First-principles data

Calculations on TaTi5 (P-62m, #189) with PET-OMAD-S (machine-learned potential) yield a Voigt–Reuss–Hill shear modulus of 53.65 GPa, an E_Hill of 140.6 GPa, an elastic tensor component C11 of 200.0 GPa, an elastic tensor component C12 of 80.83 GPa, an elastic tensor component C13 of 83.85 GPa and an elastic tensor component C33 of 217.4 GPa.

With PBEsol, we obtain for ScSbO4 (P2/c) a Voigt–Reuss–Hill shear modulus of 83.05 GPa, an E_Hill of 214.5 GPa, a Voigt-Reuss-Hill Poisson ratio ν_VRH of 0.292, a longitudinal sound velocity v_l (polycrystalline) of 7.175 km/s and an aggregate shear-wave velocity V_S of 3.892 km/s.

With PET-MAD-S 1.6 (machine-learned potential), we obtain for MoW3C4 (Cmm2, #35) a Voigt–Reuss–Hill shear modulus of 216.9 GPa, an E_Hill of 528.2 GPa, a Voigt-Reuss-Hill Poisson ratio ν_VRH of 0.218, a longitudinal sound velocity v_l (polycrystalline) of 6.610 km/s, an aggregate shear-wave velocity V_S of 3.971 km/s and a θ_D from elastic constants of 597.3 K.

With PET-MAD-S 1.6 (machine-learned potential), we obtain for Ga6Si5 (R-3c, #167) a Voigt–Reuss–Hill shear modulus of 47.71 GPa, an E_Hill of 118.7 GPa, an elastic tensor component C11 of 136.8 GPa, an elastic tensor component C12 of 45.18 GPa, an elastic tensor component C13 of 45.11 GPa and an elastic tensor component C33 of 153.3 GPa.